First-principles data

formula, space group, case, functional, remark, result
ScTiAl2, P4/mmm, -, r²SCAN, -, single-crystal elastic constant C11 147 GPa; single-crystal elastic constant C12 72.2 GPa; single-crystal elastic constant C13 71.9 GPa; single-crystal elastic constant C33 107 GPa; single-crystal elastic constant C44 103 GPa; single-crystal elastic constant C66 57.8 GPa
ScZrAu, Pnma, -, r²SCAN, -, maximum ρλ over the transport axes 118 ×10⁻¹⁶ Ω m²
copper zinc manganese sulfide Cu2ZnMnS4, I-42m, -, r²SCAN, -, upper limit of the phonon spectrum 353 1/cm; average phonon wavenumber 203 1/cm; first-moment Debye temperature 388 K; largest gap in the phonon spectrum 51 1/cm; zero-point energy 37.7 meV per atom; cV(298 K) 0.483 J/g·K
SSi, Cmc21, valence-band holes, r2SCAN+SOC, "The undoped crystal's own electrons and holes change the coefficient by 10 μV/K or more up to 10¹⁹ per cm³ at 600 K and up to 10¹⁹ at 900 K, and the second set's often at heavier doping and lower temperature too. Those values, of which some even have their sign reversed, hang on the gap, and on giving electrons and holes the same relaxation time. r2SCAN usually makes a gap too narrow. HSE06 gives these bands a gap of 0.83 eV", peak τ-scaled power factor σS²/τ at 300 K 6.5 ×10¹⁰ W/(m K² s); peak τ-scaled power factor σS²/τ at 600 K 15 ×10¹⁰ W/(m K² s); peak τ-scaled power factor σS²/τ at 900 K 25 ×10¹⁰ W/(m K² s)